formula	space group	system	method	electronic specific heat coefficient [mJ/(mol K²)]
VMoN	P31m	on the lattice of TiMoN	PBEsol+DMFT	8.172
tetragonal NbNi2Mg	No. 123	-	PBEsol+DMFT	7.868